First-principles data

CsTl2BiF6 in R3
functional: DFT-LDA
unit cell volume (hexagonal axes, Z = 3): 620.5 Å³

Pd2Al in Pnma
functional: HSE06+D3
volume of the unit cell (12 atoms): 163.8 Å³

CaCo2O4 in Fd-3m
functional: r2SCAN meta-GGA
conventional cell volume: 596.0 Å³
number of atoms in the cell: 56

Sc4CP2 in I4/mmm
functional: GGA-PBEsol
cell volume (Z = 2): 241.7 Å³

BaSnSb2 in I4/mcm
functional: r2SCAN+rVV10
cell volume V: 535.2 Å³
number of atoms in the cell: 16
volume per atom: 33.45 Å³

Ba3Ru2P4 in C2/c
functional: r2SCAN meta-GGA
unit cell volume: 3743 Å³
number of formula units Z: 16

NaTbSe2 in I41/amd
functional: rev-vdW-DF2
cell volume V (Z = 4): 400.2 Å³

IGZO in R3m
functional: SevenNet-l3i5+D3(BJ) (machine-learned potential)
unit cell volume (hexagonal axes, Z = 3): 250.8 Å³

Nb3Se in Pm-3n
functional: GGA-PBEsol
unit-cell volume: 132.5 Å³
number of atoms in the cell: 8

YAl4N5 in Pca21
functional: r2SCAN+rVV10
volume of the unit cell (80 atoms): 912.0 Å³
volume per atom: 11.40 Å³

Cs2Ta3IO12 in P4332
functional: r2SCAN meta-GGA
unit cell volume: 1124 Å³
number of formula units Z: 4

HgAt2 in I-42d
functional: HISS
unit cell volume: 547.7 Å³
number of atoms in the cell: 12

Ti6CuNi in P4/mmm
functional: r2SCAN+rVV10
volume of the conventional unit cell (8 atoms): 122.2 Å³

Sn4GeS5Se5 in P3m1
functional: PBE+D3(BJ)
volume of the unit cell (15 atoms): 348.8 Å³

CaHgPb in P63/mmc
functional: r2SCAN+rVV10
unit-cell volume (Z = 2): 165.1 Å³
volume per atom: 27.51 Å³

Co4GeP in P-6m2
functional: GGA-PBE
cell volume V (6 atoms): 65.62 Å³
volume per atom: 10.94 Å³